Computed values

AlInAs2(112) [P-4m2] [zincblende (110)]/AlInP2(112) [P-4m2] [zincblende (110)] stack, lattice match 2 / r2SCAN+rVV10 with dielectric-dependent hybrid r2SCAN band edges (remark: not checked against measurements) / valence band step from AlInP2 to AlInAs2: 0.55 eV / conduction band step from AlInP2 to AlInAs2: -0.24 eV
TaSc2Ca3N6 in C2/m, No. 12 / r2SCAN meta-GGA / Drude plasma energy ħΩ_p: 2.58 eV / root mean square (RMS) electron velocity on the Fermi surface: 2.84 ×10⁵ m/s / resistivity–mean free path product (ρλ): 22.7 ×10⁻¹⁶ Ω m² / lowest plasma frequency ω_p: 2.30 eV / maximum plasma energy ħω_p: 2.71 eV / resistivity–mean free path product along the best axis: 20.8 ×10⁻¹⁶ Ω m²
MgCr2O(PO4)2 in Pnma / r2SCAN+U / m_e*: 14.00 m_0
InBi in P4/mmm, at 1 GPa / r2SCAN meta-GGA / unit cell dimension a: 3.387 Å / unit cell dimension c: 5.092 Å / calculated density: 9.206 g/cm^3 / avg. NN distance r_NN: 3.387 Å / smallest first-neighbour distance of bismuth: 3.387 Å / maximum first-shell bond length around bismuth: 3.495 Å
W3Te2Se4 in P-6m2, No. 187, antisite selenium on the tellurium sublattice (SeTe), in the growth that favours it most / r2SCAN+rVV10 with HSE06 band edges (remark: Its formation energy is below zero at every Fermi level, so either the crystal takes up this defect in bulk, or a competing phase that would limit it isn't listed) / formation energy at the VBM for charge state +1: 0.01 eV / formation energy at the VBM for charge state 0: -0.24 eV
GaPO2S2 in C2, No. 5 / r2SCAN meta-GGA (remark: signs depend on the cell's orientation) / electronic contribution to the electro-optic coefficient r61: -1.20 pm/V / electronic contribution to the electro-optic coefficient r32: 1.30 pm/V / electronic contribution to the electro-optic coefficient r41: 0.91 pm/V / electronic contribution to the electro-optic coefficient r43: 1.36 pm/V / electronic contribution to the electro-optic coefficient r12: -1.16 pm/V / electronic contribution to the electro-optic coefficient r22: -0.28 pm/V
Zr3MgN in Pm-3m, No. 221 / DFT-LDA / Poisson's ratio from the Hill-averaged bulk and shear moduli: 0.271 / polycrystalline longitudinal sound velocity: 6.476 km s⁻¹ / S-wave velocity of the polycrystalline material: 3.631 km s⁻¹ / Debye temperature from elastic constants: 462.9 K
Zr2SnO5 in C2/c / HSE06 hybrid DFT / calculated E_g^dir: 3.56 eV / calculated band gap with SOC: 3.34 eV / calculated density: 5.84 g/cm^3 / E_compound − E_competing phases: 33 meV/atom
SiSe2 in I-42d, No. 122, antisite silicon on the selenium sublattice (SiSe) / DD-RSH-CAM / (2+/+) double donor level above the valence band: 0.83 eV / (2+/+) double donor level below the conduction band: 2.87 eV / (+/0) donor level above the valence band: 1.09 eV / donor ionization energy (+/0): 2.61 eV / acceptor ionization energy (0/−): 2.17 eV / (0/−) acceptor level below the conduction band: 1.53 eV
FeI2Cl2 in Cmmm, No. 65 / r2SCAN+U+rVV10 / DOS at E_F with SOC: 0.13 per eV per atom
ZnTa2O6 in Pbcn, O vacancy, site 8d at 0.22 0.46 0.57, in the growth that favours it most / r2SCAN with HSE06 band edges (remark: further charges may be stable) / defect formation energy at mid-gap: -0.56 eV
In3Mo2Sb in Fmm2, No. 42 / HISS / frequency of the lowest Γ-point optical mode (negative values denote imaginary frequencies): 92.98 1/cm
Ni3Cs2Te4 in Fmmm, No. 69 / r2SCAN+rVV10 / number of electrons in occupied 5p states per Te atom: 4.6 / barycentre of the filled part of the Te 5p band referenced to the valence band edge E_v: -3.22 eV
TaZrSi in Pnma, No. 62 / r2SCAN meta-GGA / elastic modulus c44: 120 GPa / elastic modulus c55: 85.9 GPa / elastic modulus c66: 135 GPa
Sr2H2IBr in P4mm / r2SCAN+rVV10 / in-plane (ab) hole effective mass: 1.5 m_0 / c-axis hole effective mass: 0.40 m_0
ZrMoS4 in Cm / optB86b-vdW / electronic density of states near the Fermi level (within about 0.2 eV): 0.591 states/eV per atom
PtP2O7 in P21/c / r2SCAN meta-GGA / calculated band-gap energy: 1.99 eV
GdMoO4 in I41/amd / r2SCAN+U / E_form: -2.74 eV/atom
Ba2Rh2In in C2/c / r2SCAN meta-GGA / elastic modulus c11: 83.2 GPa / elastic modulus c12: 37.3 GPa / elastic modulus c13: 49.9 GPa / elastic modulus c22: 65.2 GPa / elastic modulus c23: 42.1 GPa / elastic modulus c33: 89.4 GPa
PtSeS in C2/m, at 600 K / r2SCAN+rVV10 / κ_L along a in a single 100 nm grain: 0.99 W m-1 K-1 / lattice thermal conductivity along the b axis within a single 100 nm grain: 21 W m-1 K-1 / lattice thermal conductivity along the c axis within a single 100 nm grain: 17 W m-1 K-1
Zn2Au6Ge in C2/m, No. 12 / r2SCAN meta-GGA / minimum Au–Ge interatomic distance: 2.61 Å / minimum Au–Zn interatomic distance: 2.70 Å
Co4Tm5Ge10 in P4/mbm, No. 127 / r2SCAN meta-GGA / average Tm Bader charge: 1.60 e / average Co Bader charge: -0.53 e / average Ge Bader charge: -0.59 e
Cu2SiS3 in Imm2, No. 44 / r2SCAN + SOC (remark: The undoped crystal's own electrons and holes change the coefficient by 10 μV/K or more up to 10¹⁹ per cm³ at 600 K and up to 10²⁰ at 900 K, and the second set's often at heavier doping and lower temperature too. Those values, of which some even have their sign reversed, hang on the gap, and on giving electrons and holes the same relaxation time. r2SCAN usually makes a gap too narrow. HSE06 gives these bands a gap of 1.14 eV) / thermoelectric power of the undoped crystal parallel to the a axis at 300 K: -285 μV K⁻¹ / thermoelectric power of the undoped crystal parallel to the a axis at 600 K: -188 μV K⁻¹ / thermoelectric power of the undoped crystal parallel to the a axis at 900 K: -178 μV K⁻¹ / S_b (undoped, 300 K): -727 μV K⁻¹ / S_b (undoped, 600 K): -391 μV K⁻¹ / S_b (undoped, 900 K): -252 μV K⁻¹
GaIr2LaSi in I4mm, No. 107 / r2SCAN meta-GGA / E_form: -1.00 eV/atom